Mg1 Ru4 Sb12 (No. 204) by r2SCAN => volume per atom 23.9 Å³/atom
MgSnF6 (Fm-3m) by PET-MAD-S 1.6 (machine-learned potential) => volume per atom 15.3 Å³/atom
Br1 Cl1 I1 Pu1 (No. 44) by r2SCAN+rVV10 => volume per atom 36.7 Å³/atom
Al1 Mg2 Pt4 Si3 (No. 115) by r2SCAN => volume per atom 16.4 Å³/atom
As6 Co7 Mg4 (No. 229) by r2SCAN => volume per atom 13.6 Å³/atom
B1 Mn1 O4 V1 (No. 62) by r2SCAN+U => volume per atom 9.9 Å³/atom
Ag1 Cd1 Pt1 Zn1 (No. 99) by HSE06 (remark: doubtful: it relaxed to a cell whose proportions differ from the given one's by over 8%) => volume per atom 17.1 Å³/atom
InSiTe3 (P-31m), +2.4% biaxial strain in the (0001) plane by LDA => volume per atom 30.2 Å³/atom